DFT results

Calculations on Eu2Cu6P5 (I4/mmm) with PBE+U yield a unit cell volume of 412.1 Å³, a number of atoms in the cell of 26 and a volume per atom of 15.85 Å³.
Calculations on ordered In0.6Al0.4N (I-4m2, tetragonal) with AM05 yield a unit cell volume (20 atoms) of 269.5 Å³.
With DFT (PBE), we obtain for BaSrHf2O6 (P4/nbm) a cell volume V of 287.5 Å³, a number of formula units Z of 2 and a volume per atom of 14.37 Å³.
Calculations on Ga3AlP3As (Amm2, orthorhombic) with GFN1-xTB (tight binding) yield a unit cell volume of 358.8 Å³, a number of formula units Z of 2 and a volume per atom of 22.43 Å³.
Calculations on ZnSc2Ge2 (P4/mbm, tetragonal) with DFT (r2SCAN) yield a volume of the unit cell of 181.1 Å³, a number of atoms in the cell of 10 and a volume per atom of 18.11 Å³.
Calculations on CdIn4P4S (R3m) with hybrid DFT (HSE06) yield a volume of the unit cell (hexagonal axes, Z = 3) of 770.1 Å³.
With DFT (PBEsol), we obtain for Ni2CoAl3 (P4/mmm, tetragonal) a cell volume of 69.45 Å³ and a number of atoms in the cell of 6.
Calculations on Pt5CrP (P4/mmm, tetragonal) with DFT (PBEsol) yield a unit cell volume (Z = 1) of 103.4 Å³ and a volume per atom of 14.77 Å³.
Calculations on CdKSbCl6 (P312, trigonal) with DFT (PBEsol) yield a unit cell volume (Z = 1) of 274.9 Å³.
Calculations on SnCuDy (P6_3mc, hexagonal) with DFT (r2SCAN) yield a conventional cell volume (Z = 2) of 131.9 Å³.
Calculations on Sc3Cu3SiSe8 (P-4, tetragonal) with PET-OMAD-S (machine-learned potential) yield a cell volume of 357.4 Å³, a number of formula units Z of 1 and a volume per atom of 23.83 Å³.
Calculations on LiAs3O4Cl2 (P21) with r2SCAN+rVV10 yield a unit cell volume of 324.6 Å³ and a number of atoms in the cell of 20.
With TPSS, we obtain for cubic ZrPbO3 (Pm-3m, cubic) a unit cell volume (Z = 1) of 72.56 Å³.
With DFT (r2SCAN), we obtain for Ir3Pu4Li (Im-3m, cubic) a unit cell volume (16 atoms) of 330.9 Å³.
With DFT (PBEsol), we obtain for Pb2Si (Imm2, orthorhombic) a unit-cell volume (12 atoms) of 406.7 Å³.
Calculations on Ga3PdSc3Ge2 (P-62m, hexagonal) with BEEF-vdW yield a volume of the unit cell of 161.6 Å³, a number of formula units Z of 1 and a volume per atom of 17.95 Å³.